{"compound": "(10-11) rhombohedral lanthanum gallate surface", "space_group": "R-3c, No. 167", "system": "top layer a half-occupied layer of LaO, then O", "method": "DFT (r2SCAN)", "surface energy γ [J m-2]": 1.49}
{"compound": "Sn4GeTe4Se", "space_group": "R3m", "system": "(10-14) surface", "method": "r²SCAN+rVV10", "surface energy γ [J m-2]": 0.40}
{"compound": "(001) TiPd3Al surface", "space_group": "Cmcm, No. 63", "system": "top layer TiPd3Al, then TiPd3Al", "method": "DFT (r2SCAN)", "surface energy γ [J m-2]": 1.59}
{"compound": "(001) ScRuSn surface", "space_group": "I4/mmm, No. 139", "system": "top layer ScSn, then 2 Ru", "method": "DFT (r2SCAN)", "surface energy γ [J m-2]": 0.56}
{"compound": "(11-20) Mo2CrRuN4 surface", "space_group": "P3m1, No. 156", "system": "slab thickness = 4.2 Å", "method": "DFT (PBEsol)", "surface energy γ [J m-2]": 2.41}
{"compound": "(100) LaZn3As3 surface", "space_group": "Pnma, No. 62", "method": "DFT (r2SCAN)", "surface energy γ [J m-2]": 0.48}
{"compound": "(021) beta-lithium orthotantalate surface", "method": "DFT (r2SCAN)", "surface energy γ [J m-2]": 0.88}
{"compound": "(041) SrMg3Si3 surface", "space_group": "Cmcm, No. 63", "system": "top layer Sr, then Mg", "method": "DFT (r2SCAN)", "surface energy γ [J m-2]": 0.72}
{"compound": "(11-20) Mg4SeTe3 surface", "space_group": "R3m, No. 160", "system": "slab thickness = 4.5 Å", "method": "DFT (r2SCAN)", "surface energy γ [J m-2]": 0.34}
{"compound": "(101) Pd21Ge8 surface", "space_group": "I41/a, No. 88", "system": "top layer Pd, then Pd2Ge", "method": "DFT (r2SCAN)", "surface energy γ [J m-2]": 1.41}
{"compound": "Sm3Ru", "space_group": "Pnma", "system": "(010) surface, ending in Sm over SmRu", "method": "DFT (r2SCAN)", "surface energy γ [J m-2]": 0.94}
{"compound": "(100) Ba2Sn3O8 surface", "space_group": "C2/m, No. 12", "method": "DFT (r2SCAN)", "surface energy γ [J m-2]": 0.64}
{"compound": "(0001) ScSb3Te6 surface", "space_group": "R-3m, No. 166", "method": "r²SCAN+rVV10", "surface energy γ [J m-2]": 0.15}
{"compound": "MnSnF4", "space_group": "P-1", "system": "(1-11) surface", "method": "r²SCAN+U", "surface energy γ [J m-2]": 0.30}
{"compound": "(001) ScMn2 surface", "space_group": "Cmcm, No. 63", "system": "top layer a half-occupied layer of Mn, then Sc", "method": "DFT (r2SCAN)", "surface energy γ [J m-2]": 1.87}
{"compound": "(210) ScIr3B surface", "space_group": "Pm-3m, No. 221", "method": "r²SCAN+rVV10", "surface energy γ [J m-2]": 2.73}
{"compound": "AgInTeSe", "space_group": "Cc", "system": "(110) surface", "method": "r²SCAN+rVV10", "surface energy γ [J m-2]": 0.42}
{"compound": "(110) Sb3O4F surface", "space_group": "P2/c, No. 13", "method": "DFT (r2SCAN)", "surface energy γ [J m-2]": 0.21}
{"compound": "V", "space_group": "Im-3m", "system": "(211) surface", "measured": "V (bcc, Im-3m): mean surface energy 2.5 J/m²", "method": "DFT (r2SCAN)", "surface energy γ [J m-2]": 2.97}
{"compound": "(001) MoAl surface", "space_group": "Fd-3m, No. 227", "system": "slab thickness = 7.7 Å", "method": "EAM (force field)", "surface energy γ [J m-2]": 1.64}
{"compound": "(110) LiTaCoGa surface", "space_group": "F-43m, No. 216", "system": "slab thickness = 4.1 Å", "method": "MACE-MPA-0 (machine-learned potential)", "surface energy γ [J m-2]": 1.68}
{"compound": "(010) Sc4AgAl3 surface", "space_group": "Pmmm, No. 47", "method": "DFT (r2SCAN)", "surface energy γ [J m-2]": 1.34}
{"compound": "In3Te", "space_group": "Pnma", "system": "(001) surface, 6.5 Å film", "method": "hybrid DFT (HSE06)", "remark": "doubtful: it includes the strain energy of another functional's geometry", "surface energy γ [J m-2]": 0.21}
{"compound": "(010) Pt2NiCuAl6 surface", "space_group": "Cm, No. 8", "system": "slab thickness = 8.3 Å", "method": "DFT (r2SCAN)", "surface energy γ [J m-2]": 1.55}